Computed values

With r2SCAN+rVV10, we obtain for the silver copper sulfide AgCuS₆ (space group C2/m) a volume of the unit cell (16 atoms) of 334.4 Å³. Calculations on ordered ZnGeAs₀.₅P₁.₅ (space group Fmm2) with r2SCAN+D4 yield a volume of the conventional unit cell (32 atoms) of 648.0 Å³. With r²SCAN, we obtain for the strontium indium aluminum germanide SrInAlGe₂ (space group P3m1) a unit cell volume of 125.2 Å³, a number of formula units Z of 1 and a volume per atom of 25.03 Å³. Calculations on the tin telluride Sn₃Te (space group P4/mmm) with PET-OMat-S (machine-learned potential) yield a unit cell volume (4 atoms) of 122.4 Å³. With r²SCAN, we obtain for Cu₂HgSiSeS₃ (space group Cm) a volume of the unit cell of 319.8 Å³, a number of atoms in the cell of 16 and a volume per atom of 19.99 Å³. With r2SCAN+U, we obtain for V7O13 (space group P-1) a cell volume V of 402.8 Å³ and a number of atoms in the cell of 40. Calculations on the potassium silver manganese iodide KAgMnI₄ (space group I4̄) with r2SCAN+U+rVV10 yield a cell volume V (14 atoms) of 545.6 Å³. Calculations on NbMoSi₄C₆ (space group P3m1) with TM yield a volume of the conventional unit cell of 135.4 Å³ and a number of formula units Z of 1. Calculations on intermetallic W₂Ti (space group Cmmm) with MACE-MPA-0 (machine-learned potential) yield a conventional cell volume of 192.1 Å³ and a number of formula units Z of 4. With PBEsol, we obtain for MgZn3SSe3 (space group Pmm2) a unit cell volume (8 atoms) of 179.1 Å³ and a volume per atom of 22.39 Å³. With PBEsol, we obtain for anti-ReO3-type Na₃N a unit-cell volume of 104.2 Å³ and a number of atoms in the cell of 4. With HSE06, we obtain for MgGeTl2In2O8 (space group Cm) a unit cell volume of 406.2 Å³ and a number of formula units Z of 2. Calculations on FeI2 (space group P-3m1) with r2SCAN+D4 yield a unit cell volume (Z = 1) of 96.09 Å³. Calculations on Rh4HgZnTe2 (space group P4mm) with r²SCAN yield a unit cell volume of 163.9 Å³ and a number of formula units Z of 1. Calculations on intermetallic Ta₆NbCo₆ (space group R3̄m) with MACE-MPA-0 (machine-learned potential) yield a cell volume (hexagonal axes) of 563.3 Å³ and a number of atoms in the cell of 39. Calculations on In₂AlSbAs₂ (space group P3̄m1) with PET-OMAD-S (machine-learned potential) yield a unit cell volume of 135.6 Å³, a number of atoms in the cell of 6 and a volume per atom of 22.60 Å³.